Formula & Symmetry & Case & Functional & Remark & Result \\
\hline
HfMn2Zn3 & P4/mmm & - & LDA & not the ground state & volume 14 Å³ per atom \\
ordered Mg0.25Cd0.75S & P-43m & N-for-S substitution (N_S) & r²SCAN+rVV10 with HSE06 band edges & - & unpaired electrons (charge +2) 1; unpaired electrons (charge 0) 1; unpaired electrons (charge -1) 0.00 \\
marcasite-type RuSb2 & Pnnm & electrons & r²SCAN with spin–orbit coupling & The undoped crystal's own electrons and holes change the coefficient by 10 μV/K or more up to 10¹⁹ per cm³ at 300 K, up to 10²⁰ at 600 K and up to 10²⁰ at 900 K, and the second set's often at heavier doping and lower temperature too. Those values, of which some even have their sign reversed, hang on the gap, and on giving electrons and holes the same relaxation time. HSE06 gives these bands a gap of 0.52 eV & Seebeck coefficient at 900 K (doping 1e+18 per cm³) 68 μV/K; Seebeck coefficient at 900 K (doping 1e+19 per cm³) 49 μV/K; Seebeck coefficient at 900 K (doping 1e+20 per cm³) -109 μV/K; Seebeck coefficient at 900 K (doping 1e+21 per cm³) -130 μV/K \\
FeGa2(PO4)3 & C2 & - & r²SCAN+U and HSE06 & - & largest longitudinal e 0.25 C/m²; largest longitudinal d 5.7 pC/N; largest shear d 10.3 pC/N; size of hydrostatic d 0.8 pC/N; largest longitudinal g 109 mV m/N; largest thickness coupling k2 2.1 % \\
neodymium cobalt germanide NdCo2Ge2 & I4/mmm & - & r²SCAN+rVV10 & 4f moments left out & largest atomic moment 1.06 μB; magnetisation 0.00 T; size of the spin polarisation at Fermi level 0.00 %; lead of parallel spins over the best other order -32 meV per magnetic atom \\
strontium peroxide (SrO2) & Immm & - & the RPA on two polymorphs & - & correction by the RPA to the energy above the start 0.0 meV per atom; energy above the start by the RPA 0.0 meV per atom \\
Hf3AuC2 & P63/mmc & - & r2SCAN & metallic, and in good metals electrons carry most of the heat & bulk over shear modulus 2.18; longitudinal sound speed 4.61 km/s; transverse sound speed 2.46 km/s; mean sound speed 2.74 km/s; Debye temperature 330 K; minimum lattice thermal conductivity 0.87 W/(m K) \\
Sr-Au-Zn-In compound SrAuZn2In & I4mm & - & r2SCAN & - & mean Bader basin volume (Sr) 20.1 Å³; mean Bader basin volume (Au) 29.3 Å³; mean Bader basin volume (Zn) 18.5 Å³; mean Bader basin volume (In) 27.4 Å³ \\
calcium molybdenum fluoride CaMoF6 & C2/m & - & r²SCAN+U & - & Neel temperature 0.88 K; mean field temperature 1.2 K; Curie Weiss temperature -1.2 K; magnon bandwidth 0.35 meV; fastest magnon speed 0.18 km/s; slowest magnon speed 0.13 km/s \\
alpha-nickel molybdate (11-1) surface & - & terminated by 2 O over O & r²SCAN+U & - & moment within spheres of topmost atoms (Ni) 1.61 μB \\
cesium lanthanum scandium selenide Cs3La2ScSe6 & C2/m & - & r²SCAN+rVV10 & - & energy above hull 23 meV/atom; cohesive energy 4.60 eV/atom; density 4.96 g/cm³ \\
cubic Bi4Ge3O12(100)/monoclinic AlGa3N4(010) [wurtzite (11-20)] junction & - & - & r²SCAN+rVV10 with HSE06 band edges & - & valence offset (film less substrate) -0.823 eV \\